Simulation summary

Ta₂Ga₃ [P-1] by GGA-PBEsol (remark: doubtful: it relaxed to a cell whose proportions differ from the given one's by over 8%) -> unit cell volume (Z = 1) 81.02 Å³, volume per atom 16.20 Å³
HgCl₂ [Pnma] by PET-OMat-S+D3(BJ) (machine-learned potential) -> unit cell volume 333.4 Å³, number of formula units Z 4, volume per atom 27.78 Å³
BaLaKS3 [Cmcm] by GGA-PBEsol (remark: doubtful: the cell's symmetry or starting geometry may have kept it from a lower structure) -> unit cell volume (24 atoms) 1238 Å³, volume per atom 51.60 Å³
Ge₂Si [Cmc2₁] by MACE-MPA-0 (machine-learned potential) -> unit cell volume (24 atoms) 537.1 Å³, volume per atom 22.38 Å³